SmRu7 (Fm-3m)
functional: PBE
formation enthalpy: 0.29 eV atom⁻¹